formula	space group	theory	result
CHAgO2	Pccn	r2SCAN+rVV10	volume of the conventional unit cell (40 atoms) 455.2 Å³; volume per atom 11.38 Å³
Mo7Ta	I4/mmm	optB88-vdW	conventional cell volume 257.1 Å³; number of atoms in the cell 16; volume per atom 16.07 Å³
Au2Mg5Ba	Immm	r2SCAN	unit-cell volume 394.2 Å³; number of formula units Z 2
CsTl2SeF	P21/m	r2SCAN+rVV10	volume of the unit cell 309.9 Å³; number of atoms in the cell 10
SnIrMn	Cmcm	r2SCAN	unit cell volume (12 atoms) 206.5 Å³; volume per atom 17.21 Å³
AlIn2Mn3	P2/m	r2SCAN	conventional cell volume (6 atoms) 101.6 Å³
InZrSc2N	P4/mmm	r2SCAN+rVV10	unit cell volume (5 atoms) 88.51 Å³; volume per atom 17.70 Å³
Sn7ZrO16	P2/m	HSE06	unit cell volume 290.9 Å³; number of formula units Z 1; volume per atom 12.12 Å³
CuAg2	Fmmm	EAM (force field)	unit cell volume (36 atoms) 550.5 Å³
AlHf5	P-62m	OFR2	conventional cell volume (Z = 1) 123.9 Å³; volume per atom 20.66 Å³
CuAu-ordered InGaSb2	P-4m2	SevenNet-0+D3(BJ) (machine-learned potential)	cell volume V 127.3 Å³; number of atoms in the cell 4
RhPdMnS4	Imma	r2SCAN	unit cell volume (28 atoms) 487.8 Å³